HISS predicts that Fe1 Ru1 Ta1 Tl1 [F-43m] (remark: doubtful) has a calculated VBM–CBM gap of 1.35 eV.
r2SCAN+rVV10 predicts that In1 La2 Rb3 S6 [C2/m] has a calculated VBM–CBM gap of 2.41 eV.
OFR2 predicts that Al1 Ga2 Na3 O6 [C2/m] has a calculated VBM–CBM gap of 3.78 eV.
r²SCAN gives Be3 Mo1 [R-3m] a calculated VBM–CBM gap of 0.00 eV.
r²SCAN predicts that As1 Sc2 Se1 [P4/mmm] has a calculated VBM–CBM gap of 0.00 eV.
HSE06 predicts that Mg4 Ni1 Tl1 [I422] has a calculated VBM–CBM gap of 0.00 eV.
r2SCAN+rVV10 predicts that Br1 Cd1 Cl4 Ga1 [C2/m] has a calculated VBM–CBM gap of 3.43 eV.
r²SCAN gives beryllium silicon nitride [P-42c] a calculated VBM–CBM gap of 4.12 eV.